{"compound": "CrGeTe6", "space_group": "C2/m", "method": "r2SCAN+rVV10", "E_f [eV atom⁻¹]": -0.1}
{"compound": "PrMn7O12", "space_group": "C2/m", "method": "r2SCAN+U", "E_f [eV atom⁻¹]": -2.3}
{"compound": "C8H20Br2N2", "space_group": "P2_1/c", "method": "r2SCAN+rVV10", "E_f [eV atom⁻¹]": -0.2}
{"compound": "TlSr2NdCu2O7", "space_group": "Pmm2", "method": "r2SCAN", "E_f [eV atom⁻¹]": -2.1}
{"compound": "NiF2", "space_group": "Pbcn", "method": "r2SCAN+U", "E_f [eV atom⁻¹]": -2.3, "measured": "NiF2 (P42/mnm): formation enthalpy = -2.272 eV/atom (298 K)"}
{"compound": "LaY4Al5", "space_group": "P4/mmm", "method": "r2SCAN", "E_f [eV atom⁻¹]": -0.4}
{"compound": "CsRb2CuCl5", "space_group": "Ibam", "method": "r2SCAN+rVV10", "E_f [eV atom⁻¹]": -1.8}
{"compound": "Cs5Ce2Cl12", "space_group": "C2/m", "method": "r2SCAN+U", "E_f [eV atom⁻¹]": -2.3}
{"compound": "Er5Si4", "space_group": "P2_1/c", "method": "r2SCAN", "E_f [eV atom⁻¹]": -0.8}
{"compound": "ZnRe2O8", "space_group": "P-3m1", "method": "rev-vdW-DF2", "E_f [eV atom⁻¹]": -1.7}
{"compound": "AgMg2AlSe4", "space_group": "I-42m", "method": "r2SCAN+rVV10", "E_f [eV atom⁻¹]": -1.1}
{"compound": "MgPt2Ga", "space_group": "I4/mmm", "method": "MS2", "remark": "doubtful: it includes the strain energy of another functional's geometry", "E_f [eV atom⁻¹]": -0.8}
{"compound": "bixbyite-type Fe2O3", "method": "LAK", "remark": "doubtful: it includes the strain energy of another functional's geometry", "E_f [eV atom⁻¹]": -1.8, "measured": "Fe2O3 (α, R-3c): formation enthalpy = -824.2 kJ/mol (298 K)"}
{"compound": "Cd5HgSe4Te2", "space_group": "P3m1", "method": "r2SCAN", "E_f [eV atom⁻¹]": -0.6}
{"compound": "Mg6PbO8", "space_group": "Fm-3m", "method": "r2SCAN", "E_f [eV atom⁻¹]": -2.5}
{"compound": "C4H3CuI2N2", "space_group": "P212121", "method": "r2SCAN+rVV10", "E_f [eV atom⁻¹]": 0.1}
{"compound": "RhAgCu5Al", "space_group": "Pmm2", "method": "SevenNet-l3i5 (machine-learned potential)", "E_f [eV atom⁻¹]": 0.0}
{"compound": "ordered SnReSe2.5Te1.5", "space_group": "P3m1", "method": "PET-OMat-S (machine-learned potential)", "remark": "doubtful: it includes the strain energy of another functional's geometry", "E_f [eV atom⁻¹]": 0.0}
{"compound": "Cu2Cd0.125Zn0.875GeS4", "space_group": "Pmn2_1", "system": "random alloy", "method": "r2SCAN", "E_f [eV atom⁻¹]": -0.6}
{"compound": "Sr3VSb3", "space_group": "P-1", "method": "r2SCAN", "E_f [eV atom⁻¹]": -1.0}
{"compound": "CoPt6Cu5", "space_group": "Immm", "method": "PBEsol", "E_f [eV atom⁻¹]": -0.1}
{"compound": "Zr2SnO6", "space_group": "P42/mnm", "method": "r2SCAN+rVV10", "E_f [eV atom⁻¹]": -3.1}
{"compound": "LiBa24Sb6I29", "space_group": "Cm", "method": "HSEsol", "E_f [eV atom⁻¹]": -1.8}
{"compound": "GaHfN", "space_group": "Pmn2_1", "method": "r2SCAN", "E_f [eV atom⁻¹]": -1.2}